formula  space group  method  remark  result
tetragonal AlRh₂Ti  I4/mmm, No. 139  r²SCAN+rVV10  -  cell volume V (8 atoms) 111.4 Å³
hexagonal MnB₂  P6/mmm, No. 191  DFT-PBEsol  not the ground state  unit-cell volume 22.19 Å³; number of atoms in the cell 3
tetragonal AgLa₂Sr  P4mm, No. 99  PET-OMAD-S (machine-learned potential)  doubtful: it relaxed to a cell whose proportions differ from the given one's by over 8%  cell volume 129.1 Å³; number of atoms in the cell 4
orthorhombic Bi₄Se₃S₃  Pmc2₁, No. 26  r²SCAN+rVV10  -  cell volume 532.8 Å³; number of formula units Z 2